Calculated properties

pyrochlore In₂O₇Pt₂ by r2SCAN -> total spin moment 0.00 μB per formula unit
L12 Ni₃Pd by r2SCAN -> total spin moment 2.51 μB per formula unit
FeB-type MnB (Pnma) by r2SCAN -> total spin moment 2.03 μB per formula unit
K2CuGaP2 (Pmmn) by r2SCAN+rVV10 -> total spin moment 0.00 μB per formula unit
Rb2GeBr4 (P-1) by r2SCAN -> total spin moment 0.00 μB per formula unit
Li₆Si₂O₇ (lithium pyrosilicate) (P4̄2₁m, #113) by r2SCAN+rVV10 -> total spin moment 0.00 μB per formula unit
GaW (Fd3̄m, #227) by r2SCAN -> total spin moment 0.00 μB per formula unit
Ni₅Se₂Sn (I4/mmm, #139) by r2SCAN+rVV10 -> total spin moment 0.00 μB per formula unit
KNi₂O₆Te (Ama2, #40) by r2SCAN+rVV10 -> total spin moment 0.00 μB per formula unit
NbO₂Br (niobium dioxide bromide) (Pnma, #62) by r2SCAN+rVV10 -> total spin moment 0.00 μB per formula unit
CsTmO2 (R-3m) by OFR2 (remark: other calculations of this phase find no net moment) -> total spin moment 2.0 μB per formula unit
VOF (Pna21) by r2SCAN+rVV10 -> total spin moment 2.00 μB per formula unit